r2SCAN, averaged at 300 K, over all directions gives KCu2NbS4 (Ama2) an average hole effective mass of 1.71 m_0.